DFT results

compound  symmetry  case  functional  result
Zn5SeS4  No. 119  T = 600 K  r2SCAN meta-GGA  cubic forces at classical thermal displacements percent of harmonic 29; four phonon percent of heat carrying phonons scattering 25; tunnelling percent of conductivity 3
Co2B2O5  P-1  at 600 K  r2SCAN+U  cubic forces at classical thermal displacements percent of harmonic 19; four phonon percent of heat carrying phonons scattering 17; tunnelling percent of conductivity 22
HfTiN2  P4/mmm  at 600 K  r2SCAN meta-GGA  cubic forces at classical thermal displacements percent of harmonic 18; four phonon percent of heat carrying phonons scattering 24; tunnelling percent of conductivity 1
InCl3  C2/m  at 300 K  r2SCAN+rVV10  cubic forces at classical thermal displacements percent of harmonic 19; four phonon percent of heat carrying phonons scattering 14; tunnelling percent of conductivity 6
infinite-layer CaCuO2  -  T = 300 K  r2SCAN meta-GGA  cubic forces at classical thermal displacements percent of harmonic 19; four phonon percent of heat carrying phonons scattering 14; tunnelling percent of conductivity 3
Rb2Mn3S4  No. 72  T = 300 K  r2SCAN+rVV10  cubic forces at classical thermal displacements percent of harmonic 22; four phonon percent of heat carrying phonons scattering 14; tunnelling percent of conductivity 8
wurtzite-stannite Cu2MnGeS4  -  T = 300 K  r2SCAN meta-GGA  cubic forces at classical thermal displacements percent of harmonic 22; four phonon percent of heat carrying phonons scattering 15; tunnelling percent of conductivity 3
Cu4Al  P213  at 300 K  r2SCAN meta-GGA  cubic forces at classical thermal displacements percent of harmonic 19; four phonon percent of heat carrying phonons scattering 8; tunnelling percent of conductivity 15
Tm(OH)2Cl  No. 62  T = 300 K  r2SCAN+rVV10  cubic forces at classical thermal displacements percent of harmonic 17
Ag3GeP7  No. 11  T = 300 K  r2SCAN meta-GGA  cubic forces at classical thermal displacements percent of harmonic 18; four phonon percent of heat carrying phonons scattering 12; tunnelling percent of conductivity 6
CsTbS2  No. 166  T = 300 K  r2SCAN+rVV10  cubic forces at classical thermal displacements percent of harmonic 21; four phonon percent of heat carrying phonons scattering 13; tunnelling percent of conductivity 2
Mg2Sn3O8  No. 186  T = 600 K  r2SCAN meta-GGA  cubic forces at classical thermal displacements percent of harmonic 21; four phonon percent of heat carrying phonons scattering 6; tunnelling percent of conductivity 10
LiNdTi2O6  No. 26  T = 600 K  r2SCAN meta-GGA  cubic forces at classical thermal displacements percent of harmonic 20; four phonon percent of heat carrying phonons scattering 8; tunnelling percent of conductivity 37
Ni2HfSnO6  No. 146  T = 300 K  r2SCAN+U  cubic forces at classical thermal displacements percent of harmonic 16; four phonon percent of heat carrying phonons scattering 3; tunnelling percent of conductivity 2
Zn2AlAsO6  No. 15  T = 300 K  r2SCAN meta-GGA  cubic forces at classical thermal displacements percent of harmonic 13; four phonon percent of heat carrying phonons scattering 4; tunnelling percent of conductivity 3
Rb2PdC2  No. 164  T = 300 K  r2SCAN meta-GGA  cubic forces at classical thermal displacements percent of harmonic 20